Simulation summary

Crystal; Symmetry; Functional; Plasma frequency ω_p [eV]; rms Fermi velocity ⟨v_F²⟩^(1/2) [×10⁵ m/s]; Resistivity–mean free path product (ρλ) [×10⁻¹⁶ Ω m²]; Lowest plasma frequency ω_p [eV]; Largest principal value of ω_p [eV]; Resistivity–mean free path product along the best axis [×10⁻¹⁶ Ω m²]
tetragonal Sr2Au4AlGe3; P-4m2, No. 115; r²SCAN; 5.09; 7.37; 14.6; 4.40; 5.40; 13.1